{"formula": "Mg3IrO6 (magnesium iridium oxide)", "sg": "R-3, No. 148", "case": "(01-12) surface", "xc": "r2SCAN", "surface energy [J/m²]": 1.24}
{"formula": "β-Ga2O3", "sg": "C2/m", "case": "P on Ga's site, site 4i at 0.09 0 0.29, in the growth that favours it most", "xc": "r2SCAN with HSE06 band edges", "remark": "further charges may be stable", "formation energy with Fermi level at valence band top (charge +2) [eV]": -5.75, "formation energy with Fermi level at valence band top (charge +1) [eV]": -1.69, "formation energy with Fermi level at valence band top (charge 0) [eV]": 2.46}
{"formula": "hexagonal NiAs (10-10)/triclinic HfZrO4 (001) [baddeleyite (001)] interface", "xc": "r2SCAN+rVV10", "remark": "this method failed a lab check: work of separation", "work of separation [J/m²]": 0.59}
{"formula": "La2MnTiO6 (lanthanum manganese titanium oxide)", "sg": "P21/c, No. 14", "case": "at 600 K", "xc": "r2SCAN+U", "frequency below which heat is carried (50%) [cm-1]": 52, "frequency below which heat is carried (90%) [cm-1]": 192}
{"formula": "Ag2Al2Se3S", "sg": "C2", "case": "at 300 K", "xc": "r2SCAN", "frequency below which heat is carried (50%) [cm-1]": 35, "frequency below which heat is carried (90%) [cm-1]": 246}
{"formula": "BaCaSn", "sg": "P63mc", "xc": "r2SCAN", "field gradient Vzz (Ba) [×10²¹ V/m²]": 0.61, "field gradient's asymmetry (Ba)": 0.00, "quadrupole coupling size (Ba) [MHz]": 3.46, "highest NQR line (Ba) [MHz]": 1.73, "field gradient Vzz (Ca) [×10²¹ V/m²]": 3.02, "field gradient's asymmetry (Ca)": 0.00}
{"formula": "Co2Si", "sg": "P63/mmc", "xc": "HSE06", "remark": "without LO-TO splitting", "highest zone-center phonon [cm⁻¹]": 429}
{"formula": "WPd2", "sg": "Immm", "case": "(100) surface, 6.9 Å film", "xc": "r2SCAN+SOC", "remark": "doubtful: it includes the strain energy of another functional's geometry", "surface energy [J/m²]": 2.55}
{"formula": "Pt2Bi2Te (platinum bismuth telluride)", "sg": "P21/m, No. 11", "xc": "r2SCAN+rVV10", "volume [Å³ per atom]": 25.3}
{"formula": "Rb4Sr4BiV3O16", "sg": "P-1, No. 2", "xc": "r2SCAN", "volume [Å³ per atom]": 16.7}
{"formula": "Al0.5Ir0.5F3", "sg": "R-3c, No. 167", "case": "random-alloy phase", "xc": "HSE06", "theoretical band gap [eV]": 3.80}
{"formula": "trigonal SiO2 (01-11)/orthorhombic K2PtS2 (001) heterostructure", "xc": "r2SCAN+rVV10 with HSE06 band edges", "valence offset (film less substrate) [eV]": -5.13, "conduction offset (film less substrate) [eV]": 0.328}
{"formula": "Pb2Ge3C", "sg": "Cm, No. 8", "xc": "GAM", "volume [Å³ per atom]": 26.7}
{"formula": "TiRhIrZn intermetallic", "sg": "F-43m, No. 216", "case": "(111) surface, terminated by Rh over Zn", "xc": "r2SCAN", "work function [eV]": 4.55}
{"formula": "CdPbF6 (cadmium lead fluoride)", "sg": "R-3, No. 148", "case": "+1.5% biaxial strain in the (0001) plane", "xc": "PBEsol", "theoretical band gap [eV]": 2.33}
{"formula": "Hg4SeTe3", "sg": "I-42m, No. 121", "xc": "PBEsol", "shear modulus (Hill average) [GPa]": 14.11, "Young's modulus (Hill average) [GPa]": 38.26, "elastic constant C11 [GPa]": 54.73, "elastic constant C12 [GPa]": 38.93, "elastic constant C13 [GPa]": 38.92, "elastic constant C33 [GPa]": 54.51}
{"formula": "MgHfIn", "sg": "P63/mmc", "xc": "r2SCAN", "interband ε2 (3 eV)": 13, "interband ε2 (5 eV)": 11}
{"formula": "HgGaTeI", "sg": "P3m1, No. 156", "case": "freestanding sheet, 1 layer", "xc": "HSE06+D3", "cleavage energy [J/m²]": 0.17}
{"formula": "Sm2AlGe6 (samarium aluminum germanide)", "sg": "C2/m, No. 12", "xc": "r2SCAN", "plasma frequency [eV]": 3.11, "rms Fermi velocity [×10⁵ m/s]": 5.73, "resistivity times mean free path [×10⁻¹⁶ Ω m²]": 32.4, "lowest plasma frequency [eV]": 2.04, "highest plasma frequency [eV]": 3.66, "resistivity times mean free path along best axis [×10⁻¹⁶ Ω m²]": 24.2}
{"formula": "Sr2TeS", "sg": "P4/mmm, No. 123", "xc": "r2SCAN+rVV10", "field gradient Vzz (Te) [×10²¹ V/m²]": 0.141, "field gradient's asymmetry (Te)": 0.00, "field gradient Vzz (S) [×10²¹ V/m²]": 0.00}
{"formula": "Ag3PO4", "sg": "I-42m, No. 121", "xc": "HSE06", "theoretical least direct gap [eV]": 2.36, "theoretical band gap with spin-orbit coupling [eV]": 1.64}
{"formula": "K3CrPu3S8", "sg": "R-3m", "xc": "r2SCAN+rVV10", "mean Bader charge (K) [e]": 0.81, "mean Bader charge (Cr) [e]": 1.43, "mean Bader charge (Pu) [e]": 1.87, "mean Bader charge (S) [e]": -1.19}
{"formula": "Cs2CrCl4F2", "sg": "C2/m, No. 12", "xc": "r2SCAN+U+rVV10 shifted to the HSE06 gap", "theoretical onset above band gap [eV]": 0.14, "onset of direct absorption at 10 per μm [eV]": 2.58, "direct absorption at 589 nm [per μm]": 1.9, "efficiency of an ideal solar cell 0.5 μm thick by direct absorption [%]": 20.0}
{"formula": "MgRhGa", "sg": "P-6m2", "xc": "r2SCAN", "states at the Fermi level [per eV per atom]": 0.31}
{"formula": "CuAsTe", "sg": "Pnma, No. 62", "xc": "r2SCAN", "resistivity times mean free path along worst axis [×10⁻¹⁶ Ω m²]": 77.9}
{"formula": "(110)-oriented eulytine-type Bi4Ge3O12 surface", "case": "terminated by O over half a plane of Bi, O and Ge", "xc": "r2SCAN", "surface energy [J/m²]": 0.78}
{"formula": "YTiGe (yttrium titanium germanide)", "sg": "P4/nmm, No. 129", "xc": "r2SCAN", "permittivity at 633 nm (ε1)": 9.9, "permittivity at 633 nm (ε2)": 19}
{"formula": "KSr2YBr8 (potassium strontium yttrium bromide)", "sg": "P2/m, No. 10", "xc": "r2SCAN+rVV10", "quadrupole coupling size (Sr) [MHz]": 14.5, "highest NQR line (Sr) [MHz]": 2.28, "field gradient Vzz (Y) [×10²¹ V/m²]": 3.77, "field gradient's asymmetry (Y)": 0.02}
{"formula": "InGa7Ti8F48", "sg": "P-1", "xc": "r2SCAN+U", "remark": "the magnetic order is undecided", "largest atomic moment [μB]": 0.73, "magnetisation [T]": 0.11, "lead of parallel spins over the best other order [meV per magnetic atom]": 0.0}
{"formula": "zinc-blende CuCl", "sg": "F-43m, No. 216", "xc": "PBE0", "theoretical band gap [eV]": 3.07, "expt.": "band gap 3.4 eV (sphalerite, 4.2 K, direct)"}
{"formula": "Ba3CaSi2O8", "sg": "P-3m1, No. 164", "xc": "r2SCAN", "elastic constant (C11) [GPa]": 162, "elastic constant (C12) [GPa]": 55.0, "elastic constant (C13) [GPa]": 46.9, "elastic constant (C33) [GPa]": 201, "elastic constant (C44) [GPa]": 46.9, "elastic constant (C14) [GPa]": -12.4}
{"formula": "Mg(H2PO4)2·2H2O", "sg": "P21/c", "xc": "r2SCAN+rVV10", "percent change of axes for 1 percent of volume (a)": 0.46, "percent change of axes for 1 percent of volume (b)": 0.14, "percent change of axes for 1 percent of volume (c)": 0.20}